DFT results

When Zr2As2S (P-3m1, no. 164) is calculated with r2SCAN, the electron band mass is 0.50 m0.
We ran PBE on TiSiC2 (P3m1, no. 156) (remark: doubtful) and found that its electron band mass is 0.29 m0.